L12 Ni3Ga by r²SCAN -> colour parameter L* 86, CIE 1976 a* coordinate -4, b* value 6, colour coordinate C* (CIELAB) 7
Nb2Pd8Ga (Immm) by r²SCAN -> colour parameter L* 81, CIE 1976 a* coordinate 1, b* value -2, colour coordinate C* (CIELAB) 3
BaAuAl2Ge (I4mm) by r²SCAN -> colour parameter L* 78, CIE 1976 a* coordinate -3, b* value -2, colour coordinate C* (CIELAB) 4
ZrCuGaGe (P4/nmm) by r²SCAN -> colour parameter L* 73, CIE 1976 a* coordinate 2, b* value -3, colour coordinate C* (CIELAB) 4
Y2IrAg (P4/mmm) by r²SCAN -> colour parameter L* 70, CIE 1976 a* coordinate 1, b* value 9, colour coordinate C* (CIELAB) 9
Y2CuZn2 (C2/m) by r²SCAN -> colour parameter L* 80, CIE 1976 a* coordinate 0.00, b* value 11, colour coordinate C* (CIELAB) 11
Y4PtAu3 (Pmm2) by r²SCAN -> colour parameter L* 79, CIE 1976 a* coordinate 1, b* value 13, colour coordinate C* (CIELAB) 13